Simulation summary

crystal & space group & theory & average distance between Ag and its 14 nearest neighbours [Å] & average distance between Au and its 14 nearest neighbours [Å] \\
\hline
Mg4AgAu5InHg & P2/m & DFT (r2SCAN) & 3.022 & 3.088 \\